CrB-type ScSi (Cmcm) / DFT (PBEsol) / volume of the conventional unit cell: 141.2 Å³ / number of atoms in the cell: 8
zinc-blende GaP / DFT-LDA / volume of the conventional unit cell: 160.6 Å³ / number of formula units Z: 4 / volume per atom: 20.07 Å³
KY<sub>3</sub>Te<sub>4</sub> (R-3m) / r2SCAN+rVV10 / volume of the conventional unit cell (hexagonal axes): 762.0 Å³ / number of atoms in the cell: 24 / volume per atom: 31.75 Å³
MgNiN (P-6m2) / r2SCAN+rVV10 / volume of the conventional unit cell: 40.44 Å³ / number of formula units Z: 1
Ba<sub>2</sub>Pd<sub>5</sub>As<sub>4</sub> (Fmmm) / r2SCAN meta-GGA / volume of the conventional unit cell: 953.9 Å³ / number of atoms in the cell: 44
MgCd2Zn2S5 (R3m) / DFT (PBE) / volume of the conventional unit cell (hexagonal axes): 691.0 Å³ / number of formula units Z: 3 / volume per atom: 23.03 Å³
Zr3Hf2TiGeSi2 (Amm2) / DFT (PBEsol) / volume of the conventional unit cell: 332.6 Å³ / number of atoms in the cell: 18
TiPtSi (Pnma) / PET-OMAD-S (machine-learned potential) / volume of the conventional unit cell: 174.4 Å³ / number of atoms in the cell: 12
Ni2GeSi (Cm) / DFT-LDA / volume of the conventional unit cell: 388.2 Å³ / number of atoms in the cell: 32 / volume per atom: 12.13 Å³
FeTiO<sub>3</sub>F (Pc) / r2SCAN+U / volume of the conventional unit cell: 127.1 Å³ / number of formula units Z: 2
NiPdTe (Pnma) / DFT (PBEsol) / volume of the conventional unit cell (12 atoms): 194.2 Å³
Y2Pt4InAl (P-3m1) / DFT (PBEsol) / volume of the conventional unit cell: 152.2 Å³ / number of atoms in the cell: 8